Simulation summary

Formula	Space group	Theory	Remark	Result
UAsTe	P4/nmm	PBEsol	-	conventional cell volume 143.3 Å³; number of formula units Z 2
NaLiCuPS4	I-4	PET-OMAD-S+D3(BJ) (machine-learned potential)	doubtful: it relaxed to a cell whose proportions differ from the given one's by over 8%	volume of the unit cell 287.5 Å³; number of formula units Z 2
Nb4Mo3Pt	Pmmm	SCAN+rVV10	-	conventional cell volume 131.4 Å³; number of formula units Z 1
Ag3TeI	Pmm2	PBE	-	unit cell volume (5 atoms) 154.1 Å³
AcCuO2	R-3m	r2SCAN+rVV10	-	conventional cell volume (hexagonal axes) 234.8 Å³; number of formula units Z 3
CaAgP	P63/mmc	PBEsol	-	cell volume (6 atoms) 121.1 Å³
Ti4PtPd	P4/mmm	PBEsol	-	volume of the unit cell (6 atoms) 93.24 Å³
Fe5Co4Al	P4/mmm	r2SCAN	-	unit-cell volume 114.4 Å³; number of formula units Z 1